Computed values

formula  space group  functional  remark  net moment per formula unit [μB]
AuTeCl  P21/c  r2SCAN+rVV10  -  0.00
Mn2Ag4GaSi  R-3m  DFT-PBE  another spin order may be lower  8.14
PbHfF6  R-3m  DFT-HSE06  -  0.00
Sr4GeAs4  P-43n  DFT-r2SCAN  -  0.00
Rb2CuAgC4  I4/mmm  DFT-r2SCAN  -  0.00
VRuCoAg  Pmmm  DFT-PBEsol  doubtful; another spin order may be lower  0.83
Sc4Co2In5  P2/m  DFT-r2SCAN  -  1.0
AgGa2AsSe2  I-4m2  r2SCAN+rVV10  -  0.00